{"formula": "monoclinic Sr7BeMn16F48", "sg": "Cm", "xc": "HSE06", "unit cell volume (144 atoms) [Å³]": 2216}